Task: estimate the PBEsol result for Cd4SSe3 in R-3m.
Answer: unit cell volume (hexagonal axes) 518.6 Å³, number of formula units Z 3 and volume per atom 21.61 Å³

Q: What does r²SCAN+SOC give for orthorhombic Pd3Au in Cmmm, no. 65?
A: The unit cell volume is 124.1 Å³ and the number of formula units Z is 2.

Task: estimate the r2SCAN result for NiIr in P4/mmm.
Answer: unit cell volume (Z = 1) 24.92 Å³

Q: What does r²SCAN+rVV10 give for GeH2TeO6 in P1?
A: The unit cell volume is 101.9 Å³ and the number of formula units Z is 1.

Task: estimate the r2SCAN result for trigonal NaCaBiF6 in P3, no. 143.
Answer: unit cell volume 115.2 Å³ and number of atoms in the cell 9

Task: estimate the PBEsol result for tetragonal Ba2CaScSb2 in P-4m2, no. 115.
Answer: unit cell volume 201.2 Å³ and number of atoms in the cell 6

Q: What does r²SCAN+rVV10 give for orthorhombic LiYZnTe3 in Cmc2_1, no. 36?
A: The unit cell volume is 725.5 Å³ and the number of formula units Z is 4.

Task: estimate the r2SCAN result for monoclinic LaYMo2N6 in P2_1/m, no. 11.
Answer: unit cell volume (Z = 2) 309.8 Å³

Task: estimate the r2SCAN result for orthorhombic TlVO3 in Pbcm, no. 57.
Answer: unit cell volume 333.2 Å³ and number of atoms in the cell 20

Q: What does r²SCAN+rVV10 give for monoclinic LiBeBO3 in P2_1/c, no. 14?
A: The unit cell volume (24 atoms) is 194.2 Å³.

Task: estimate the r2SCAN result for rhombohedral Al6Si5 in R-3c, no. 167.
Answer: unit cell volume (hexagonal axes, Z = 6) 1268 Å³

Q: What does GAM give for tetragonal NiInAs in P4/nmm, no. 129?
A: The unit cell volume (6 atoms) is 110.5 Å³.

Task: estimate the r²SCAN+rVV10 result for Cr2As in P4/nmm.
Answer: unit cell volume 91.86 Å³, number of formula units Z 2 and volume per atom 15.31 Å³

Q: What does PET-OMat-S (machine-learned potential) give for Mn2RhGe in P4/mmm?
A: The unit cell volume (4 atoms) is 52.97 Å³.

Task: estimate the rev-vdW-DF2 result for orthorhombic Rb2PdP2 in Cmcm, no. 63.
Answer: unit cell volume 572.7 Å³, number of atoms in the cell 20 and volume per atom 28.64 Å³

Q: What does HSE12s give for orthorhombic TaWMo4 in Cmmm, no. 65?
A: The unit cell volume (Z = 2) is 189.4 Å³.